Within DFT (r2SCAN), BeZn3S4 (P-43m) is found to have a volume of the unit cell of 144.8 Å³ and a number of formula units Z of 1.

Within r²SCAN+U, Tl2ThUO6 (Fm-3m) is found to have a volume of the conventional unit cell (40 atoms) of 685.2 Å³.

Within r²SCAN+rVV10, Ga2Mg2Se2S3 (P-3m1) is found to have a volume of the conventional unit cell (9 atoms) of 191.8 Å³ and a volume per atom of 21.31 Å³.

VOF (vanadium(III) oxyfluoride) (P21/c) was studied in DFT (PBE), where its cell volume equals 132.0 Å³ and its number of formula units Z equals 4.

Within PET-OMat-S (machine-learned potential), the cadmium tin oxide CdSn2O5 (Cmcm) is found to have a volume of the conventional unit cell of 470.9 Å³ and a number of formula units Z of 4.

Within hybrid DFT (HSE06), intermetallic SrGa4 (Fmmm) is found to have a unit-cell volume (Z = 4) of 426.4 Å³.

Within r²SCAN+rVV10, the yttrium indium selenide YInSe3 (Cmc21) is found to have a volume of the conventional unit cell (Z = 4) of 584.6 Å³.

NdTeSe (P4/nmm) was studied in r²SCAN+rVV10, where its volume of the conventional unit cell equals 165.5 Å³, its number of atoms in the cell equals 6 and its volume per atom equals 27.59 Å³.